Computed values

[r2SCAN] Mg6Pd5Sb [Immm]: interband ε2 (3 eV) = 7.5, interband ε2 (5 eV) = 4.4
[r2SCAN] Ti₂Cu₂Au [P4/mbm]: interband ε2 (0.5 eV) = 37, interband ε2 (0.75 eV) = 24, interband ε2 (1 eV) = 24, interband ε2 (1.25 eV) = 28, interband ε2 (1.5 eV) = 27, interband ε2 (2 eV) = 25
[r2SCAN] TaNb₃Mo₈ [Immm]: interband ε2 (3 eV) = 23, interband ε2 (5 eV) = 20
[r2SCAN] HfCoAs₂ [P4/nmm]: interband ε2 (0.5 eV) = 83, interband ε2 (0.75 eV) = 51, interband ε2 (1 eV) = 35, interband ε2 (1.25 eV) = 32, interband ε2 (1.5 eV) = 29, interband ε2 (2 eV) = 20
[r2SCAN] BaSrNi4Ge2 [P-6m2]: interband ε2 (0.5 eV) = 5.7, interband ε2 (0.75 eV) = 7.6, interband ε2 (1 eV) = 9.3, interband ε2 (1.25 eV) = 13, interband ε2 (1.5 eV) = 13, interband ε2 (2 eV) = 9.4
[r2SCAN] PdGa₂Sn [P2₁/m]: interband ε2 (3 eV) = 13, interband ε2 (5 eV) = 6.4
[r2SCAN] Zr3GeAs2 [Immm]: interband ε2 (3 eV) = 14, interband ε2 (5 eV) = 10
[r2SCAN] Ca₃Cu₄Si₂ [C2/m]: interband ε2 (3 eV) = 7.0, interband ε2 (5 eV) = 5.5